Calculated properties

zirconium manganese germanide ZrMnGe [Pnma, no. 62], (101) face
functional: DFT-r2SCAN
adsorption energy of whole H2O in r2SCAN: -1.01 eV